Simulation summary

With Boltzmann equation in the hybrid HSE06, we obtain for CrBaTeO6 (No. 5) a share of the lattice thermal conductivity that is tunnelling between modes at 300 K by the Boltzmann equation in HSE06 of 10.25 % and a mean width of the phonons, as a share of their frequency, at 300 K by the Boltzmann equation in HSE06 of 3.38 %.
Calculations on CdIr2Se4 (P-3m1) with Boltzmann equation in the hybrid HSE06 yield a share of the lattice thermal conductivity that is tunnelling between modes at 300 K by the Boltzmann equation in HSE06 of 18.12 %, a ratio of the best direction's lattice thermal conductivity to the worst's at 300 K by the Boltzmann equation in HSE06 of 3.30, a lattice thermal conductivity in its worst direction at 300 K by the Boltzmann equation in HSE06 of 0.56 W/(m K), a mean width of the phonons, as a share of their frequency, at 300 K by the Boltzmann equation in HSE06 of 4.40 %, a mean lattice thermal conductivity at 300 K by the Boltzmann equation in HSE06 of 1.43 W/(m K) and a mean lattice thermal conductivity in HSE06 at 300 K in grains of 50 nm of 1.1 W/(m K).
Calculations on HfSnO4 (Cmmm) with Boltzmann equation in the hybrid HSE06 yield a share of the lattice thermal conductivity that is tunnelling between modes at 300 K by the Boltzmann equation in HSE06 of 1.08 %, a ratio of the best direction's lattice thermal conductivity to the worst's at 300 K by the Boltzmann equation in HSE06 of 1.87, a lattice thermal conductivity in its worst direction at 300 K by the Boltzmann equation in HSE06 of 25.51 W/(m K), a mean width of the phonons, as a share of their frequency, at 300 K by the Boltzmann equation in HSE06 of 1.03 % and a mean lattice thermal conductivity in HSE06 at 300 K of 33.8 W/(m K).
With Boltzmann equation in the hybrid HSE06, we obtain for Au2MgO4 (No. 141) a share of the lattice thermal conductivity that is tunnelling between modes at 300 K by the Boltzmann equation in HSE06 of 1.30 %, a ratio of the best direction's lattice thermal conductivity to the worst's at 300 K by the Boltzmann equation in HSE06 of 8.58, a lattice thermal conductivity in its worst direction at 300 K by the Boltzmann equation in HSE06 of 5.13 W/(m K), a mean width of the phonons, as a share of their frequency, in HSE06 at 300 K of 1.1 % and a mean lattice thermal conductivity in HSE06 at 300 K of 31.06 W/(m K).